{"compound": "Ag1 Bi2 Cu1 Mg2", "space_group": "Pm, #6", "method": "r2SCAN", "E_hull [meV/atom]": 40, "atomization energy per atom [eV per atom]": 2.60, "DOS at the Fermi level [per eV per atom]": 0.15, "γ_band [mJ/(mol K²)]": 2.16, "theoretical density [g/cc]": 7.63, "E_form (SOC) [eV per atom]": -0.115}